Computed values

Cs2Ta2TeSSe4 in P1; PET-MAD-S 1.6 (machine-learned potential) (remark: without LO-TO splitting); highest optical phonon frequency at Γ 418 cm⁻¹
PuSr2Rb3O6 in C2/m; r2SCAN+U; first-neighbor distance r(Pu–O) 2.18 Å; first-neighbor distance r(Sr–O) 2.54 Å; first-neighbor distance r(Rb–O) 2.85 Å
Cs2CeSnSe4 in P2/m; r2SCAN+rVV10; average net Bader charge per Cs atom 0.77 e; average net Bader charge per Ce atom 1.84 e; average net Bader charge per Sn atom 0.99 e; average net Bader charge per Se atom -1.09 e
AuK5O2Se in P4/mmm; PBEsol; ΔE_f -1.1 eV atom⁻¹
HgCd4STe4 in R3m; HISS; electron band mass 0.10 m₀
RbCsBr2F2(100) slab in I4mm, slab thickness = 10.4 Å; r2SCAN; γ_surf 0.3 J/m^2
Zn4BeS4Te in R3m, -2.4% uniaxial strain parallel to [11-20]; r2SCAN; strain energy E_s 3.484 meV per atom; uniaxial stress (tension positive) -2.336 GPa
MgGdB5O10 in P2_1/c; r2SCAN; ⟨V_Bader⟩(Gd) 14.0 Å³; ⟨V_Bader⟩(Mg) 5.0 Å³; ⟨V_Bader⟩(B) 1.3 Å³; ⟨V_Bader⟩(O) 12.8 Å³
AlAgCu2 in Pmmn; r2SCAN; ratio of absorption cross-section to particle volume for a small sphere suspended in water at wavelengths of 400 to 700 nm 28 μm²/μm³; ratio of absorption cross-section to particle volume for a small sphere suspended in water at wavelengths of 700 to 1350 nm 1.7 μm²/μm³
Ga2CaBr6 in R3; r2SCAN+rVV10; m* of holes parallel to the (001) plane 6.3 m₀; c-axis hole effective mass 2.4 m₀
W4RuMg3O16(010) slab in P2/c, on: cation; r2SCAN+U; E_ads(CO) on a metal or metalloid ion -2.74 eV; E_ads(H2O) on a metal or metalloid ion -1.35 eV; relative energy of adsorption ΔE_ad(CO) − ΔE_ad(H2O) at a surface metal or metalloid ion -1.40 eV
AlBa2LiS4 in P2_1/m, holes; r2SCAN + spin-orbit coupling; thermopower at 900 K for a doping level of 1e+18 cm⁻³ 712 uV/K; thermopower at 900 K for a doping level of 1e+19 cm⁻³ 513 uV/K; thermopower at 900 K for a doping level of 1e+20 cm⁻³ 317 uV/K; thermopower at 900 K for a doping level of 1e+21 cm⁻³ 136 uV/K
SnCa3Si2O9 in P2_1/c; r2SCAN; elastic constant C46 -1.1 GPa
SrWON2 in P1; r2SCAN + spin-orbit coupling (remark: The undoped crystal's own electrons and holes change the coefficient by 10 μV/K or more up to 10¹⁹ per cm³ at 900 K, and the second set's often at heavier doping and lower temperature too. Those values hang on the gap, and on giving electrons and holes the same relaxation time. r2SCAN usually makes a gap too narrow. HSE06 gives these bands a gap of 1.41 eV); σ/τ (undoped, 600 K) 0.0033 ×10¹⁸ per Ω m s; σ/τ (undoped, 900 K) 0.085 ×10¹⁸ per Ω m s
BiO(NO3) in Pcca; r2SCAN+rVV10; Bi rms displacement from equilibrium along a, ⟨u_a²⟩^(1/2), at 298 K 0.087 Å; root-mean-square displacement of bismuth atoms along b at 298 K 0.095 Å; √⟨u_c²⟩ of Bi at 298 K 0.088 Å; N rms displacement from equilibrium along a, ⟨u_a²⟩^(1/2), at 298 K 0.116 Å; root-mean-square displacement of nitrogen atoms along b at 298 K 0.093 Å; √⟨u_c²⟩ of N at 298 K 0.121 Å
InNi2Zr2 in Cmmm; r2SCAN; principal component of the electric field gradient at the zirconium site -2.53 ×10²¹ V/m²; EFG asymmetry (Zr) 0.85; magnitude of C_Q(Zr) 10.8 MHz; highest-frequency Zr NQR line 2.92 MHz; principal component of the electric field gradient at the nickel site 6.19 ×10²¹ V/m²; EFG asymmetry (Ni) 0.08
MoNbS2Se2 in Cm; rVV10 (remark: without LO-TO splitting); highest optical phonon frequency at Γ 363 cm⁻¹
NaSiB6 in Cmce; r2SCAN+rVV10; calculated direct band gap 2.61 eV
BaBiO4B in Pnma; r2SCAN; frequency of the strongest Raman-active phonon 227 cm⁻¹; percentage share of the strongest Raman line in the spectrum's area 28; Raman scattering efficiency of the most intense mode 320 ×10⁻⁹ per cm per sr; total Raman scattering efficiency 1100 ×10⁻⁹ per cm per sr; directionally averaged high-frequency permittivity 3.83
HfVMo in Imma, (031) surface; r2SCAN; workfunction 3.6 eV
tetragonal ThOS(001) grown on cubic Si(100), coincidence cell 3; r2SCAN+rVV10; minimum interfacial distance 2.26 Å
Ga4Al3PAs6 in R3m, +3% uniaxial strain along [0001], other dimensions held; HSE06 (remark: without LO-TO splitting); highest optical phonon frequency at Γ 400 cm⁻¹
Au2Ta2Ge in I4/mmm; r2SCAN; mass density 14.84 g/cm³; energy relative to competing phases 237 meV per atom; cohesive energy per atom 5.33 eV atom⁻¹; DOS at E_F 0.36 per eV per atom
Gd4La2O9(20-1) slab in C2/m, slab: large; the study of adsorption in HSE06 (starting from r2SCAN's structures); OH adsorption energy (HSE06) 1.75 eV
TiMn2Al in Fm-3m, (110) surface, 10.4 Å film; vdW-DF-cx (remark: doubtful); density of states within about 0.2 eV of the Fermi energy 0.996 states/eV per atom; spin polarization near the Fermi level -47.75 %; highest spin magnetic moment among all atomic sites 2.808 μB
CuY2Mg in P4/mmm; HSE06; Θ_D (elastic) 292.7 K
Zn3Ba2Ge5 in Ibam; r2SCAN; ΔE_f -0.4 eV atom⁻¹
Ni2RhIr in I-4m2, palladium at the iridium position, site fraction 1/9; r2SCAN; density of states within about 0.4 eV of the Fermi energy 1.327 states/eV per atom
Au(110)/1L phosphorene; r2SCAN+rVV10; unrelaxed work of separation W_sep 1.16 J/m^2; vertical separation d_z at the interface 2.40 Å; work function Φ of the contact 5.05 eV; vacuum level shift on adding the 2D layer -0.477 eV
Sn4SCl6 in Cm; r2SCAN+rVV10; ΔE_f -1.1 eV atom⁻¹
YSc2As3 in Immm; r2SCAN; Y 4d electron count per atom (filled states) 2.0; Sc 3d electron count per atom (filled states) 1.7; As 4s electron count per atom (filled states) 1.6; normalized first moment of the occupied As 4s projected density of states about E_F -10.56 eV; As 4p electron count per atom (filled states) 4.0; normalized first moment of the occupied As 4p projected density of states about E_F -2.49 eV
GaAl3Hg2Se4 in Cm; HSE06 (remark: doubtful: the cells may differ in a second way, such as a distortion that only some of them made, so their differences needn't come from the stated change); calculated E_g 1.7 eV